{"formula": "Sr4Pt9Al24", "sg": "P-1", "xc": "r2SCAN", "energy above the ground-state hull [meV per atom]": 0.0, "cohesive energy Ec [eV/atom]": 4.76, "density of states at the Fermi energy [per eV per atom]": 0.30, "bare linear specific-heat coefficient γb [mJ/(mol K²)]": 26.3, "calculated density [g/cm^3]": 6.96, "formation energy with SOC [eV/atom]": -0.855}
{"formula": "Ni14CuZn", "sg": "Amm2", "xc": "r2SCAN", "energy above the ground-state hull [meV per atom]": 33, "cohesive energy Ec [eV/atom]": 4.41, "density of states at the Fermi energy [per eV per atom]": 1.05, "bare linear specific-heat coefficient γb [mJ/(mol K²)]": 39.4, "calculated density [g/cm^3]": 9.22}
{"formula": "La2Rh4GaAs3", "sg": "P-4m2", "xc": "r2SCAN", "energy above the ground-state hull [meV per atom]": 51, "cohesive energy Ec [eV/atom]": 5.15, "density of states at the Fermi energy [per eV per atom]": 0.63, "bare linear specific-heat coefficient γb [mJ/(mol K²)]": 14.9, "calculated density [g/cm^3]": 8.82}
{"formula": "Ra4RhCl4", "sg": "C2/m", "xc": "r2SCAN+rVV10", "energy above the ground-state hull [meV per atom]": 63, "cohesive energy Ec [eV/atom]": 3.93, "density of states at the Fermi energy [per eV per atom]": 0.29, "bare linear specific-heat coefficient γb [mJ/(mol K²)]": 6.12, "calculated density [g/cm^3]": 5.96, "formation energy with SOC [eV/atom]": -1.949}